First-principles data

DFT-r2SCAN run on Cr1 Ir4 Ti5 (space group P4/mmm) finished: ρλ product along the least favorable axis = 62.1 ×10⁻¹⁶ Ω m²
DFT-PBEsol run on In2 N4 Zn1 Zr1 (space group I-4) finished: average volume per atom = 14 Å^3/atom